crystal & space group & functional & constant-pressure heat capacity at room temperature calculated with PBEsol [J/(mol K)] \\
\hline
PbLu$_2$Se$_4$ & P2/m, No. 10 & PBEsol, quasi-harmonic to first order, at constant pressure, with the electrons' part, if any & 172.2 \\
CaAu$_2$Si$_2$ & I4/mmm, No. 139 & PBEsol, quasi-harmonic to first order, at constant pressure, with the electrons' part, if any & 120.5 \\